Simulation summary

Task: estimate the r2SCAN result for K2Zn6O7 in P42/mnm.
Answer: ⟨q_Bader⟩(K) 0.83 e, ⟨q_Bader⟩(Zn) 1.26 e and ⟨q_Bader⟩(O) -1.31 e

Q: What does revTPSS give for Sc4AsS4 in I4/m?
A: The DOS within ~0.2 eV of E_F is 0.281 states/eV per atom.

Q: What does r2SCAN give for the Zn 2p core level of MgZnO2 in Pmc21 (reference: zinc, in space group 194)?
A: The E_B measured from E_VBM is 1019.53 eV, the chemical shift of the core level is -2.27 eV, the ΔBE (initial-state contribution) is -4.52 eV and the core-level shift due to final-state effects is 2.25 eV.

Task: estimate the r2SCAN result for V3MoRh2 in Cmmm.
Answer: electric field gradient V_zz at Mo 2.91 ×10²¹ V/m², molybdenum electric field gradient (EFG) asymmetry parameter 0.16, size of the Mo NMR quadrupolar coupling C_Q 1.55 MHz and position of the highest-frequency peak in the molybdenum NQR spectrum 0.462 MHz

Q: What does r2SCAN+U give for iron(III) metaphosphate in P-1?
A: The m_h* (6° from c) is 11 m₀ and the hole mass 7° off [110] is 21 m₀.

Task: estimate the LDA result for CoNiAgAl3 in I4/mmm (ordered, space group I4/mmm, 80% unlike pairs) (remark: doubtful: it includes the strain energy of another functional's geometry).
Answer: enthalpy of formation -0.49 eV atom⁻¹

Task: estimate the r2SCAN result for Ir5In6 in Immm.
Answer: Ir-5d N(E_F) per eV per Ir atom 0.43, In-5s N(E_F) per eV per In atom 0.018 and In-5p N(E_F) per eV per In atom 0.18

Q: What does HSEsol give for CdAsP in I212121?
A: The magnetic moment is 0.00 μB per atom.

Q: What does r2SCAN+rVV10 give for Ba2P2Se6 in P21/c?
A: The largest phonon frequency in the Brillouin zone is 482 cm^-1, the mean phonon frequency is 172 cm^-1, the Debye temperature from the first moment of the phonon density of states is 329 K, the widest gap in the phonon density of states is 147 cm^-1, the ZPE is 31.9 meV per atom and the isochoric specific heat capacity (298 K) is 0.283 kJ/(kg K).

Q: What does r2SCAN give for Zr4MoNi in F-43m?
A: The size of the Ni NMR quadrupolar coupling C_Q is 28.7 MHz and the position of the highest-frequency peak in the nickel NQR spectrum is 14.3 MHz.

Q: What does r2SCAN+U give for CoAl4B2O10 in P21/c?
A: The density of states effective mass for electrons is 11 m₀, the conduction band effective density of states N_c at 300 K is 9.2e+20 cm⁻³, the energy offset of the next same-spin conduction band is 0.00 eV, the spin splitting between the conduction band edges is 2.40 eV, the hole mass is 9.5 m₀ and the valence-band density-of-states effective mass is 7.9 m₀.

Task: estimate the HSE06+BSE result for ordered Cs0.75K0.25F in R3m.
Answer: exciton binding energy (lowest direct state) 1.190 eV, E_opt (first bright exciton) 5.774 eV and refractive index at λ = 589 nm from the Bethe–Salpeter equation 1.572